DFT results

HSE06 predicts that MnGe₂Se₄ (Pnma) has a theoretical direct gap E_g^dir of 1.62 eV and a theoretical energy gap including spin-orbit interaction of 1.46 eV.